We ran r2SCAN meta-GGA on cubic Hf2FeCo intermetallic in Fm-3m and found that its normalized volume derivative of the magnetic moment, (V/M)(dM/dV) is 2.14 and its hydrostatic bulk modulus is 157 GPa.